Calculated properties

r2SCAN meta-GGA gives tetragonal LiYO2 a volume of the unit cell of 204.2 Å³ and a number of formula units Z of 4.